Calculated properties

Compound	Space group	Case	Functional	Remark	Result
ZnSn<sub>2</sub>O<sub>5</sub>	Cmcm	-	r2SCAN	-	calculated bandgap energy 1.63 eV
Ca<sub>2</sub>Ni<sub>4</sub>Ga<sub>3</sub>Sn	P-4m2	-	r2SCAN	-	electronic density of states N(E<sub>F</sub>) with SO coupling 0.54 per eV per atom
Yb<sub>3</sub>Si<sub>5</sub>/AlGaN<sub>2</sub>(0001)	-	-	r2SCAN	-	interface energy 0.16 J m-2
ZnRh2O4	Fd-3m	V on Rh's site, in the growth that favours it most	r2SCAN with HSE06 band edges	-	formation energy E<sub>f</sub> of the defect with charge 0 for a Fermi level at the top of the valence band 0.70 eV; formation energy E<sub>f</sub> of the defect with charge -1 for a Fermi level at the top of the valence band 3.42 eV
Ag3CrO4Cl	P4/nmm	holes	r2SCAN + SOC	The undoped crystal's own electrons and holes change the coefficient by 10 μV/K or more up to 10¹⁸ per cm³ at 900 K, and the second set's often at heavier doping and lower temperature too. Those values hang on the gap, and on giving electrons and holes the same relaxation time. r2SCAN usually makes a gap too narrow. HSE06 gives these bands a gap of 2.25 eV	Seebeck coefficient S at T = 600 K and doping concentration 1e+18 cm⁻³ 741 μV/K; Seebeck coefficient S at T = 600 K and doping concentration 1e+19 cm⁻³ 543 μV/K; Seebeck coefficient S at T = 600 K and doping concentration 1e+20 cm⁻³ 344 μV/K; Seebeck coefficient S at T = 600 K and doping concentration 1e+21 cm⁻³ 145 μV/K
Mo<sub>2</sub>Be	I4/mcm	(111) surface plane	r2SCAN	-	WF 4.31 eV
ZrGe<sub>2</sub>O<sub>6</sub>	P-31m	-	HSE06	doubtful: it includes the strain energy of another functional's geometry	formation energy from the elements -2.36 eV/atom
Li<sub>3</sub>Fe<sub>3</sub>O<sub>8</sub>	C2/m	-	r2SCAN+U	-	effective mass of electrons 1.10 mₑ
MgRhPt<sub>2</sub>	Cmmm	-	r2SCAN	-	Rh 4d electron count per atom (filled states) 8.3; centre of gravity of the occupied Rh 4d states with respect to the Fermi energy -2.59 eV; Pt 5d electron count per atom (filled states) 9.1; centre of gravity of the occupied Pt 5d states with respect to the Fermi energy -3.55 eV
Mg<sub>2</sub>Te<sub>3</sub>O<sub>8</sub>	C2/c	-	r2SCAN	-	strongest infrared line wavenumber 711 1/cm; integrated IR intensity (strongest peak) 1252 km/mol; total IR intensity 9544 km/mol; frequency of the highest polar LO mode 795 1/cm
Nb3Zn	Pm-3m	-	SCAN	doubtful	mean Fermi velocity ⟨v<sub>F</sub>⟩ 3.360 10⁵ m/s
Y<sub>2</sub>Cr<sub>2</sub>CSi<sub>2</sub>	C2/m	(100) surface plane, 4.3 Å thick film	r2SCAN+rVV10	doubtful: it includes the strain energy of another functional's geometry	surface formation energy 2.18 J m-2
PbSnSSe	R-3m	-	HSE06	-	calculated minimum direct band gap 0.222 eV
TiPd<sub>4</sub>Zn<sub>3</sub>	I4/mmm	-	r2SCAN	-	elastic constant C<sub>11</sub> 213 GPa; elastic constant C<sub>12</sub> 138 GPa; elastic constant C<sub>13</sub> 142 GPa; elastic constant C<sub>33</sub> 206 GPa; elastic constant C<sub>44</sub> 87.9 GPa; elastic constant C<sub>66</sub> 90.4 GPa
Li<sub>2</sub>MgSe<sub>2</sub>	R3m	-	DD-RSH-CAM with spin-orbit coupling	-	calculated bandgap energy 3.85 eV
Sc<sub>2</sub>TeSe<sub>2</sub>	Immm	600 K	r2SCAN+rVV10	-	frequency below which phonons contribute 50% of κ<sub>L</sub> 56 1/cm; frequency below which phonons contribute 90% of κ<sub>L</sub> 153 1/cm